formula  symmetry  method  11 component of the elastic stiffness tensor in Voigt notation [GPa]  12 component of the elastic stiffness tensor in Voigt notation [GPa]  13 component of the elastic stiffness tensor in Voigt notation [GPa]  22 component of the elastic stiffness tensor in Voigt notation [GPa]  23 component of the elastic stiffness tensor in Voigt notation [GPa]  33 component of the elastic stiffness tensor in Voigt notation [GPa]
C₁₁H₁₄Cl₂O  #4  r2SCAN+rVV10  15.0  7.6  11.1  14.3  10.0  17.5